Within r2SCAN, NpMgPbO6 (P-31c, #163) is found to have a principal EFG component V_zz at the O site of 7.95 ×10²¹ V/m², a η_Q(O) of 0.51, an absolute value of eQV_zz/h at the oxygen nucleus of 4.92 MHz and a position of the highest-frequency peak in the oxygen NQR spectrum of 1.41 MHz.

Within r2SCAN, MnCuOSe (P4/nmm, #129) is found to have a principal EFG component V_zz at the Cu site of -6.51 ×10²¹ V/m², a η_Q(Cu) of 0.03, an absolute value of eQV_zz/h at the copper nucleus of 34.6 MHz, a position of the highest-frequency peak in the copper NQR spectrum of 17.3 MHz, a principal EFG component V_zz at the Mn site of 1.41 ×10²¹ V/m² and a η_Q(Mn) of 0.26.

Within r²SCAN+rVV10, PbSn2As2 (R-3m) is found to have a principal EFG component V_zz at the Pb site of -2.43 ×10²¹ V/m², a η_Q(Pb) of 0.00, a principal EFG component V_zz at the Sn site of -4.97 ×10²¹ V/m², a η_Q(Sn) of 0.00, a principal EFG component V_zz at the As site of -0.16 ×10²¹ V/m² and a η_Q(As) of 0.00.

La2ScRh4Sn3 (P-4m2) was studied in r2SCAN, where its principal EFG component V_zz at the La site equals 5.13 ×10²¹ V/m², its η_Q(La) equals 0.70, its absolute value of eQV_zz/h at the lanthanum nucleus equals 25.5 MHz, its position of the highest-frequency peak in the lanthanum NQR spectrum equals 5.19 MHz, its principal EFG component V_zz at the Sc site equals 2.76 ×10²¹ V/m² and its η_Q(Sc) equals 0.00.